orthorhombic LaRh₆In₅ [#65], neutral vacant Rh site (13-fold site), supercell of 36 atoms by DFT (PBEsol) → mean density of states in a window of roughly ±0.4 eV centred on EF 0.428 states/eV per atom
orthorhombic Nb₂MoIr₃Co₆ [#47], (001) biaxial strain, ε = -2.4% by DFT (PBEsol) → mean density of states in a window of roughly ±0.4 eV centred on EF 0.826 states/eV per atom, max. atomic spin moment ms 0.000 μB, strain energy 22.97 meV atom⁻¹, average in-plane normal stress (+ tensile, − compressive) -12.65 GPa